First-principles data

| Compound | Symmetry | Method | Result |
|---|---|---|---|
| manganese gold nickel antimonide Mn2AuNiSb2 | No. 189 | DFT-PBEsol | unit-cell volume (18 atoms) 321.0 Å³ |
| intermetallic HfTi6Mn2 | No. 12 | DFT (r2SCAN) | unit-cell volume 287.6 Å³; number of formula units Z 2 |
| silver gallium bismuth phosphide AgGa15Bi8P8 | No. 5 | r²SCAN+rVV10 | unit-cell volume (Z = 2) 1604 Å³; volume per atom 25.06 Å³ |
| magnesium zinc oxide MgZn2O3 | No. 156 | MACE-MPA-0+D3(BJ) (machine-learned potential) | unit-cell volume (Z = 1) 72.46 Å³ |
| intermetallic Ta2W5 | No. 139 | HISS | unit-cell volume (Z = 2) 227.7 Å³ |
| scandium gold titanium oxide ScAuTi2O6 | No. 121 | optB88-vdW | unit-cell volume (20 atoms) 221.6 Å³ |
| intermetallic SrZnSn | No. 194 | r²SCAN+rVV10 | unit-cell volume 166.3 Å³; number of formula units Z 2 |
| diyttrium trisulfide | No. 62 | HSE06+D3 | unit-cell volume (20 atoms) 410.6 Å³; volume per atom 20.53 Å³ |
| wurtzite InP | P63mc | optB88-vdW | unit-cell volume (4 atoms) 107.8 Å³ |
| B4AlSb5 | No. 44 | PET-OMAD-S (machine-learned potential) | unit-cell volume 394.0 Å³; number of atoms in the cell 20; volume per atom 19.70 Å³ |
| thorium tritelluride | No. 11 | r²SCAN+rVV10 | unit-cell volume (Z = 2) 286.9 Å³ |
| Na3TmHg2Pb2 | Pn-3m | DFT (r2SCAN) | unit-cell volume 401.1 Å³; number of formula units Z 2; volume per atom 25.07 Å³ |
| titanium vanadium carbide TiVC2 | No. 123 | DFT-PBEsol | unit-cell volume (4 atoms) 37.09 Å³ |
| BeNaAgSiSe4 | I-4 | DFT-PBEsol | unit-cell volume 359.3 Å³; number of atoms in the cell 16 |
| CdZn4Se5 | I-4m2 | r²SCAN+rVV10 | unit-cell volume 470.6 Å³; number of atoms in the cell 20 |
| scandium hafnium nitride Sc3HfN4 | No. 65 | DFT-PBEsol | unit-cell volume 178.8 Å³; number of atoms in the cell 16; volume per atom 11.18 Å³ |
| YZn2Ga2 | Fmmm | DFT (LDA) | unit-cell volume 339.9 Å³; number of formula units Z 4 |
| zirconium orthogermanate | No. 47 | DFT-PBE | unit-cell volume 139.4 Å³; number of atoms in the cell 12 |
| lithium barium tantalum oxide Li2BaTa2O7 | No. 139 | DFT (r2SCAN) | unit-cell volume (24 atoms) 289.0 Å³ |
| calcium cobalt titanium oxide CaCoTi2O6 | No. 146 | r²SCAN+U | unit-cell volume (hexagonal axes, Z = 3) 334.8 Å³ |
| intermetallic ScHf4CoPd14 | No. 83 | DFT-PBEsol | unit-cell volume 304.6 Å³; number of formula units Z 1; volume per atom 15.23 Å³ |
| PrHfSbO6 | No. 149 | DFT (r2SCAN) | unit-cell volume 128.1 Å³; number of formula units Z 1 |
| LiZrPdIn | P-43m | DFT (r2SCAN) | unit-cell volume 281.7 Å³; number of formula units Z 4 |
| PbBi3O7 | C2221 | MACE-MPA-0 (machine-learned potential) | unit-cell volume (Z = 4) 691.0 Å³ |